{"compound": "Ba2Ru2Ge2C", "space_group": "C2/m, #12", "method": "r2SCAN", "DOS at EF [per eV per atom]": 0.32}
{"compound": "BaPd2F8", "space_group": "C2/m", "method": "r²SCAN shifted to the HSE06 gap", "refractive index n at 589 nm for polarisation normal to (100)": 1.70, "index of refraction for b-polarized light (589 nm)": 1.81, "refractive index nc at 589 nm": 2.41}
{"compound": "MoIr", "space_group": "P4/mmm, #123", "method": "r2SCAN", "mean formation energy of a set of vacancies [eV]": 3.11}
{"compound": "BaMgB2O5", "space_group": "C2, #5", "method": "r²SCAN+D3(BJ)", "remark": "without LO-TO splitting", "highest phonon wavenumber at q = 0 (without LO–TO splitting) [1/cm]": 1382}
{"compound": "Pb5Bi2Se8", "space_group": "P-3m1, #164", "method": "r²SCAN+rVV10", "average Bader charge of Pb [e]": 0.94, "average Bader charge of Bi [e]": 1.11, "average Bader charge of Se [e]": -0.87}
{"compound": "MoV3S6Se2", "space_group": "C2/m, #12", "method": "r2SCAN", "volume [Å^3/atom]": 18.0}
{"compound": "NbV3Se2S6", "space_group": "Pmm2, #25", "method": "r²SCAN+rVV10", "bulk modulus K [GPa]": 46}
{"compound": "Ta3Al", "space_group": "Cmcm, #63", "method": "r2SCAN", "real permittivity ε′ at 633 nm": 0.96, "imaginary part of the relative permittivity at 633 nm": 25}
{"compound": "Lu", "space_group": "P63/mmc", "method": "MS2", "calculated energy gap [eV]": 0.00, "observed": "band gap = 0 eV (a metal, no gap)"}
{"compound": "CsBa11Th4Au24Zn8", "space_group": "P6mm, #183", "method": "r2SCAN", "volume [Å^3/atom]": 27.1}
{"compound": "Ga2NP", "space_group": "Pmn2_1, #31", "method": "PET-OMAD-S (machine-learned potential)", "volume [Å^3/atom]": 15.2}
{"compound": "LaCu2GaSi", "space_group": "P4/nmm, #129", "method": "r2SCAN", "DOS at EF [per eV per atom]": 0.40}
{"compound": "NbFe4Cu", "space_group": "F-43m, #216", "method": "r²SCAN + SOC", "mL(Nb) with spins along the a direction [μ_B]": -0.026, "mL(Fe) with spins along the a direction [μ_B]": 0.041, "mL(Cu) with spins along the a direction [μ_B]": -0.003}
{"compound": "PtSe4", "space_group": "P21/c", "method": "r²SCAN+rVV10, from the Fermi surface", "average plasma frequency [eV]": 1.61}
{"compound": "K2PbF4", "space_group": "Pbam, #55", "method": "r2SCAN", "bulk/shear modulus ratio": 2.45, "longitudinal sound velocity vL [km/s]": 3.39, "transverse elastic wave velocity vt [km/s]": 1.74, "Debye velocity [km/s]": 1.95, "Debye temperature θD [K]": 217, "κ_min [W/m·K]": 0.53}
{"compound": "Fe4O(PO4)2", "space_group": "P2_1/c, #14", "method": "HSE06", "calculated direct gap Eg^dir [eV]": 3.18}
{"compound": "LaLuO3 (lanthanum lutetium oxide)", "space_group": "P-6m2, #187", "method": "LDA", "volume [Å^3/atom]": 19.2}
{"compound": "K2TlAsCl6", "space_group": "R3, #146", "method": "DSH", "calculated energy gap [eV]": 3.89}
{"compound": "Sr3LaBiCu2HgO10", "space_group": "P1, #1", "method": "r²SCAN+U", "size of the spin moment per copper atom with spin-orbit interaction included [μ_B]": 0.55}
{"compound": "Sr2Ni16Al", "space_group": "R3m, #160", "method": "r2SCAN", "μ_Al [μ_B]": -0.03}
{"compound": "YPdGa2", "space_group": "Cmcm, #63", "method": "r2SCAN", "Y 4d PDOS per atom integrated over occupied states": 2.0, "centroid of the occupied Y 4d PDOS (EF = 0) [eV]": -2.49, "Pd 4d PDOS per atom integrated over occupied states": 9.2, "centroid of the occupied Pd 4d PDOS (EF = 0) [eV]": -3.51, "Ga 4s PDOS per atom integrated over occupied states": 1.1, "centroid of the occupied Ga 4s PDOS (EF = 0) [eV]": -6.69}
{"compound": "Si0.8B0.2O0.76N0.76/GaN insulator-semiconductor interface", "method": "r²SCAN with hybrid band edges", "remark": "a learned potential made the glass", "valence band offset (barrier for holes) [eV]": 0.298}
{"compound": "Cs3KCl4", "space_group": "Cmmm, #65", "method": "r2SCAN", "r2SCAN band gap without spin-orbit coupling [eV]": 5.45}
{"compound": "Fe7Ge3S13", "space_group": "Cc", "method": "r2SCAN", "mass density [g/cm³]": 3.30, "signed distance to the hull of all other phases (positive above) [meV per atom]": 144, "cohesive energy (E_coh) [eV atom⁻¹]": 3.95}